Simulation summary

When Hf3Au5 [P4/mmm] is calculated with BEEF-vdW, the unit-cell volume is 153.9 Å³ and the number of formula units Z is 1.

We ran DFT-PBEsol on Nb2CoCuAl4 [R-3m] and found that its unit-cell volume (hexagonal axes) is 345.1 Å³ and its number of formula units Z is 3.

When TiNbSi2 [P4/mmm] is calculated with DFT-r2SCAN, the unit-cell volume is 67.14 Å³ and the number of formula units Z is 1.

When PbSn2Te3 [P-3m1] is calculated with DFT-PBEsol, the unit-cell volume is 191.3 Å³ and the number of atoms in the cell is 6.